DFT results

r2SCAN run on HfTiN (P3m1), V_Hf (q = 0) defect, relative to the pure elements, supercell of 27 atoms finished: formation energy = 3.67 eV
r2SCAN+rVV10 run on Rb₃Y₂PaTe₆ (C2/m) finished: field gradient Vzz (Y) = 0.12 ×10²¹ V/m², field gradient's asymmetry (Y) = 0.89
r2SCAN run on LaZrCu (Cmcm) finished: colour CIELAB (L*) = 81, colour CIELAB (a*) = -1, colour CIELAB (b*) = -2, colour CIELAB (C*) = 2
PBEsol run on Pt₅Sn₂ (P4/mmm) finished: volume = 17.3 Å³ per atom
r2SCAN run on Ca₂PN₃(001) slab (Cmce), outermost layer N, subsurface Ca, from the bulk band edges finished: surface ionization energy = 4.28 eV
PBEsol run on orthorhombic chromium monoboride, under +1.2% shear between [100] and [010] (remark: without LO-TO splitting) finished: highest zone-center phonon frequency = 838 cm⁻¹
r2SCAN run on alpha-PdBi₂(010) slab, outermost layer PdBi₂, subsurface PdBi₂ finished: outer atoms move out from slab middle (Pd) = -0.21 Å
PBEsol run on ordered Zr₀.₈Ti₀.₂O (C2/m) finished: density of states within about 0.2 eV of the Fermi level = 0.393 states/eV per atom
r2SCAN run on LaFeAl9 (P63/mmc) finished: nearest neighbours (Fe–Al) = 2.45 Å, nearest neighbours (La–Al) = 3.27 Å
r2SCAN run on AcSi₃N₅ (P2₁2₁2₁) finished: field gradient Vzz (Ac) = 39.5 ×10²¹ V/m², field gradient's asymmetry (Ac) = 0.17
r2SCAN+rVV10 run on C₆H₁₈Cl₄N₂Pd (P1̄) finished: mean electron effective mass = 2.30 electron masses
HSE06 run on rock-salt magnesium monoxide, interstitial Ga (Gaᵢ) diffusion, 1+ charge state finished: migration barrier (in all three dimensions) = 1.32 eV
N12 run on ordered Nb₃Mo₀.₂₅W₀.₇₅ (I4/mmm), biaxial ε∥ = +1%, (001) plane finished: density of states within about 0.4 eV of the Fermi level = 1.156 states/eV per atom
HSE06 run on Ac₂Be₂SiO₇ (P4̄2₁m) finished: calculated band gap = 5.85 eV
r2SCAN run on Ba₁₂RhPd₆ (R3̄) finished: resistivity times mean free path along worst axis = 47.3 ×10⁻¹⁶ Ω m²
HSE06 run on A15 V₃Al finished: calculated band gap = 0.00 eV [measured: band gap 0 eV (A15, a metal, no gap)]
HSE06 run on AlInP₂ (112) [zincblende (110)]/ZnSnAs₂ (110) heterostructure, lattice match 3 (remark: not checked against measurements) finished: valence offset (film less substrate) = -0.83 eV, conduction offset (film less substrate) = 0.70 eV
r2SCAN+SOC run on high-temperature clinoenstatite (magnesium metasilicate) (C2/c), electrons finished: highest power factor over relaxation time (300 K) = 2.8 ×10¹⁰ W/(m K² s), highest power factor over relaxation time (600 K) = 7.7 ×10¹⁰ W/(m K² s), highest power factor over relaxation time (900 K) = 14 ×10¹⁰ W/(m K² s)
PBEsol run on Hf₃RuIn₂ (P4/mmm) finished: bulk modulus = 124 GPa
Meep, on r2SCAN run on Na3Pd2O4 (Cmcm), gap: own finished: mask's difference in best focus between two pitches = 6.7 nm, contrast of the mask's dense lines = 97.5 %
r2SCAN run on Cs4(CN)I3 (Cm) finished: density = 4.18 g/cm³, energy above competing phases = 42 meV/atom, cohesive energy = 3.40 eV/atom
r2SCAN run on Na₅TcO₆ (C2/m) finished: energy above hull = 0.0 meV/atom, cohesive energy = 4.13 eV/atom, density = 3.64 g/cm³
PET-OMAD-S (machine-learned potential) run on Nb₆CN₂ (P312) finished: lowest optical phonon at the zone centre (negative if imaginary) = 114.8 cm⁻¹
r2SCAN run on Fe₅Ir₃ (Cmmm) finished: interband ε2 (3 eV) = 21, interband ε2 (5 eV) = 8.9
r2SCAN run on ordered Cd₀.₆Mg₀.₄S (I4̄m2) finished: lowest optical phonon at the zone centre (negative if imaginary) = 45.33 cm⁻¹, mean lattice thermal conductivity at 300 K = 8.930 W/(m K), lattice thermal conductivity across the c axis at 300 K = 10.30 W/(m K), mean lattice thermal conductivity at 300 K with a single isotope of each element = 9.197 W/(m K)
r2SCAN run on PtCu₃ (I4/mmm) finished: absorption of a small sphere in water (400 to 700 nm) = 19 μm²/μm³, absorption of a small sphere in water (700 to 1350 nm) = 4.7 μm²/μm³
r2SCAN with HSE06 band edges run on Ba₃(AsO₄)₂ (tribarium diarsenate) (R3̄m), Cl_O defect, Wyckoff 6c, x = 0, y = 0, z = 0.33, in the chemical potential limit that most favors the defect (remark: further charges may be stable) finished: formation energy with Fermi level in mid gap = 2.34 eV
r2SCAN+rVV10 run on C₄H₁₀CaN₂O₁₀ (C2/c) finished: electron density of states mass = 6.7 m_e, effective density of conduction states at 300 K = 4.4e+20 per cm³, distance to the next conduction band = 0.01 eV, hole mass = 13 m_e, hole density of states mass = 12 m_e, effective density of valence states at 300 K = 1.1e+21 per cm³
r2SCAN+U run on Ruddlesden-Popper Sr₃Co₂O₇ finished: volume = 12.4 Å³ per atom
WC run on VCrIr6 (P4/mmm) (remark: doubtful: it includes the strain energy of another functional's geometry) finished: formation energy = -0.33 eV per atom
HSE06+D3 run on C₁₂H₁₄N₄O₂ (P2₁/c) finished: calculated band gap = 4.21 eV
r2SCAN+rVV10 run on Bi₂VTe₅ (Pm) finished: net magnetic moment = 0.00 μB per atom